DFT results

According to r²SCAN, orthorhombic AlPdSr (space group Pbcm) has a product of resistivity and electron mean free path along the least favourable axis of 59.4 ×10⁻¹⁶ Ω m².
At the r²SCAN level, monoclinic V2CuTe4 (space group Pm) shows a product of resistivity and electron mean free path along the least favourable axis of 63.6 ×10⁻¹⁶ Ω m² and a degree of spin polarization of the current of -40 %.
According to r²SCAN, monoclinic Pt3MgSi2 (space group C2/m) has a product of resistivity and electron mean free path along the least favourable axis of 61.5 ×10⁻¹⁶ Ω m².
According to r²SCAN, tetragonal SnRu2U2 (space group P4/mbm) has a product of resistivity and electron mean free path along the least favourable axis of 25.0 ×10⁻¹⁶ Ω m² and a degree of spin polarization of the current of -44 %.